Computed values

PtSc₃C₄ [Immm, No. 71] was studied in r2SCAN meta-GGA, where its energy above hull equals 70 meV/atom, its cohesive energy equals 6.61 eV/atom, its states at Fermi level equals 0.17 per eV per atom, its unenhanced Sommerfeld coefficient equals 3.20 mJ/(mol K²), its density equals 6.67 g/cm³ and its formation energy with spin-orbit coupling equals -0.582 eV/atom.

Within r2SCAN meta-GGA, Hf3Ag2In2 [C2/m] is found to have an energy above hull of 80 meV/atom, a cohesive energy of 4.33 eV/atom, a states at Fermi level of 0.50 per eV per atom, an unenhanced Sommerfeld coefficient of 8.19 mJ/(mol K²), a density of 11.39 g/cm³ and a formation energy with spin-orbit coupling of -0.100 eV/atom.

SrSi₂ [P3̄m1, No. 164] was studied in r2SCAN meta-GGA, where its energy above hull equals 6 meV/atom, its cohesive energy equals 4.13 eV/atom, its states at Fermi level equals 0.17 per eV per atom, its unenhanced Sommerfeld coefficient equals 1.23 mJ/(mol K²) and its density equals 3.39 g/cm³. In the lab, SrSi2 (phase not stated) shows a density of 3.35 g/cm³ (cubic).

ZnAgPdHf [F4̄3m, No. 216] was studied in r2SCAN meta-GGA, where its energy above hull equals 113 meV/atom, its cohesive energy equals 4.03 eV/atom, its states at Fermi level equals 0.56 per eV per atom, its unenhanced Sommerfeld coefficient equals 5.28 mJ/(mol K²), its density equals 11.42 g/cm³ and its formation energy with spin-orbit coupling equals -0.326 eV/atom.

Within r2SCAN meta-GGA, VHf₂S₄ [C2/m, No. 12] is found to have an energy above hull of 23 meV/atom, a cohesive energy of 5.79 eV/atom, a states at Fermi level of 0.33 per eV per atom, an unenhanced Sommerfeld coefficient of 5.46 mJ/(mol K²), a density of 6.82 g/cm³ and a formation energy with spin-orbit coupling of -1.611 eV/atom.

Y3MgRhIr2Zn2 [Amm2] was studied in r2SCAN meta-GGA, where its energy above hull equals 7 meV/atom, its cohesive energy equals 4.81 eV/atom, its states at Fermi level equals 0.48 per eV per atom, its unenhanced Sommerfeld coefficient equals 10.08 mJ/(mol K²), its density equals 8.68 g/cm³ and its formation energy with spin-orbit coupling equals -0.715 eV/atom.

Within r2SCAN meta-GGA, IrPtMg₂O₈ [Cmmm, No. 65] is found to have an energy above hull of 93 meV/atom, a cohesive energy of 4.58 eV/atom, a states at Fermi level of 0.35 per eV per atom, an unenhanced Sommerfeld coefficient of 10.0 mJ/(mol K²), a density of 7.16 g/cm³ and a formation energy with spin-orbit coupling of -1.355 eV/atom.

Pt₆MgB₃ [Cm, No. 8] was studied in r2SCAN meta-GGA, where its energy above hull equals 32 meV/atom, its cohesive energy equals 5.85 eV/atom, its states at Fermi level equals 0.24 per eV per atom, its unenhanced Sommerfeld coefficient equals 5.7 mJ/(mol K²), its density equals 14.9 g/cm³ and its formation energy with spin-orbit coupling equals -0.379 eV/atom.

Pt₄Pd₄Te [I4/mmm, No. 139] was studied in r2SCAN meta-GGA, where its energy above hull equals 48 meV/atom, its cohesive energy equals 4.69 eV/atom, its states at Fermi level equals 0.87 per eV per atom, its unenhanced Sommerfeld coefficient equals 18.45 mJ/(mol K²), its density equals 15.67 g/cm³ and its formation energy with spin-orbit coupling equals -0.079 eV/atom.

Fe₂CaPN [Cmcm, No. 63] was studied in r2SCAN meta-GGA, where its energy above hull equals 5 meV/atom, its cohesive energy equals 4.73 eV/atom, its states at Fermi level equals 0.10 per eV per atom, its unenhanced Sommerfeld coefficient equals 1.20 mJ/(mol K²) and its density equals 4.92 g/cm³.

Within r2SCAN meta-GGA, In₃Mn₂Hf₃ [P6̄2m, No. 189] is found to have an energy above hull of 49 meV/atom, a cohesive energy of 4.27 eV/atom, a states at Fermi level of 0.53 per eV per atom, an unenhanced Sommerfeld coefficient of 9.92 mJ/(mol K²), a density of 10.4 g/cm³ and a formation energy with spin-orbit coupling of -0.187 eV/atom.

Pd₆Sr₂P₃ [P6̄2m, No. 189] was studied in r2SCAN meta-GGA, where its energy above hull equals 49 meV/atom, its cohesive energy equals 4.31 eV/atom, its states at Fermi level equals 0.23 per eV per atom, its unenhanced Sommerfeld coefficient equals 5.9 mJ/(mol K²) and its density equals 7.54 g/cm³.

Within r2SCAN meta-GGA, Ga₂MgY [P4/mmm, No. 123] is found to have an energy above hull of 80 meV/atom, a cohesive energy of 3.38 eV/atom, a states at Fermi level of 0.28 per eV per atom, an unenhanced Sommerfeld coefficient of 2.60 mJ/(mol K²) and a density of 5.18 g/cm³.

BiYBa [I4/mmm, No. 139] was studied in r2SCAN+rVV10, where its energy above hull equals 30 meV/atom, its cohesive energy equals 3.94 eV/atom, its states at Fermi level equals 0.67 per eV per atom, its unenhanced Sommerfeld coefficient equals 4.77 mJ/(mol K²), its density equals 6.46 g/cm³ and its formation energy with spin-orbit coupling equals -0.880 eV/atom.

CaMgZn10 [Pmmm] was studied in r2SCAN meta-GGA, where its energy above hull equals 62 meV/atom, its cohesive energy equals 1.69 eV/atom, its states at Fermi level equals 0.28 per eV per atom, its unenhanced Sommerfeld coefficient equals 7.8 mJ/(mol K²) and its density equals 6.03 g/cm³.

Sc6Ge2P3Se [C2/m] was studied in r2SCAN meta-GGA, where its energy above hull equals 70 meV/atom, its cohesive energy equals 5.14 eV/atom, its states at Fermi level equals 0.26 per eV per atom, its unenhanced Sommerfeld coefficient equals 7.4 mJ/(mol K²) and its density equals 4.11 g/cm³.

Within r2SCAN meta-GGA, PuCe₂CaN₄ [Imma, No. 74] is found to have an energy above hull of 22 meV/atom, a cohesive energy of 5.62 eV/atom, a states at Fermi level of 0.48 per eV per atom, an unenhanced Sommerfeld coefficient of 9.04 mJ/(mol K²) and a density of 8.11 g/cm³.

CoTh₂B₁₀ [Pbam, No. 55] was studied in r2SCAN meta-GGA, where its energy above hull equals 0.0 meV/atom, its cohesive energy equals 6.68 eV/atom, its states at Fermi level equals 0.18 per eV per atom, its unenhanced Sommerfeld coefficient equals 5.6 mJ/(mol K²), its density equals 7.98 g/cm³ and its formation energy with spin-orbit coupling equals -0.639 eV/atom.

Within r2SCAN meta-GGA, PtNb₅Ta₆ [Immm, No. 71] is found to have an energy above hull of 10 meV/atom, a cohesive energy of 7.30 eV/atom, a states at Fermi level of 0.88 per eV per atom, an unenhanced Sommerfeld coefficient of 25.0 mJ/(mol K²), a density of 13.68 g/cm³ and a formation energy with spin-orbit coupling of -0.170 eV/atom.

Bi₂In₅Te [Cm, No. 8] was studied in r2SCAN+rVV10, where its energy above hull equals 45 meV/atom, its cohesive energy equals 2.69 eV/atom, its states at Fermi level equals 0.43 per eV per atom, its unenhanced Sommerfeld coefficient equals 8.16 mJ/(mol K²), its density equals 8.02 g/cm³ and its formation energy with spin-orbit coupling equals -0.080 eV/atom.

Within r2SCAN+rVV10, YLaAsTe [R3m, No. 160] is found to have an energy above hull of 13 meV/atom, a cohesive energy of 5.37 eV/atom, a states at Fermi level of 0.41 per eV per atom, an unenhanced Sommerfeld coefficient of 3.88 mJ/(mol K²), a density of 6.16 g/cm³ and a formation energy with spin-orbit coupling of -1.833 eV/atom.

Ga₂Ca₄N [I4₁/amd, No. 141] was studied in r2SCAN meta-GGA, where its energy above hull equals 5 meV/atom, its cohesive energy equals 3.38 eV/atom, its states at Fermi level equals 0.29 per eV per atom, its unenhanced Sommerfeld coefficient equals 4.76 mJ/(mol K²) and its density equals 3.24 g/cm³.

Within r2SCAN meta-GGA, AlPtRuMn [F4̄3m, No. 216] is found to have an energy above hull of 45 meV/atom, a cohesive energy of 5.42 eV/atom, a states at Fermi level of 0.33 per eV per atom, an unenhanced Sommerfeld coefficient of 3.08 mJ/(mol K²), a density of 11.3 g/cm³ and a formation energy with spin-orbit coupling of -0.709 eV/atom.

Within r2SCAN meta-GGA, Y₂CaSe₃ [P3̄m1, No. 164] is found to have an energy above hull of 0.0 meV/atom, a cohesive energy of 5.10 eV/atom, a states at Fermi level of 0.32 per eV per atom, an unenhanced Sommerfeld coefficient of 4.50 mJ/(mol K²) and a density of 5.13 g/cm³.